- Ge7Si25 in P1, (001) surface, ending in Ge3Si over 4 Si, from the bulk band edges: r2SCAN surface electron affinity 4.17 eV
- HfTi₂Rh₅ in Pbam: r2SCAN plasma energy 2.91 eV, RMS Fermi velocity 3.26 ×10⁵ m/s, product of electrical resistivity ρ and carrier mean free path λ 21.3 ×10⁻¹⁶ Ω m², ħω_p,min 2.79 eV, maximum plasma frequency 3.09 eV, product of resistivity and electron mean free path along the most favourable axis 17.9 ×10⁻¹⁶ Ω m²
- ilmenite CoMnO₃: PBEsol+DMFT at 600 K, paramagnetic largest equal-time local moment ⟨m_z²⟩^(1/2) from dynamical mean-field theory (DMFT) 3.14 μ_B, DMFT long-time local moment along one axis in the paramagnetic state, maximum over sites 2.96 μ_B, DMFT gap in the paramagnetic phase 2.2 eV
- Mg₂PaOsO₈ in Cmmm: r2SCAN energy offset ΔE to the next same-spin valence band 0.59 eV